DFT results

Task: estimate the PET-OMAD-S+D3(BJ) (machine-learned potential) result for Mg₂SSe in No. 160.
Answer: conventional cell volume (hexagonal axes) 282.1 Å³ and number of formula units Z 3